Formula; Theory; Surface energy [J/m2]
chalcopyrite BeGeP2(101); r²SCAN+rVV10; 1.32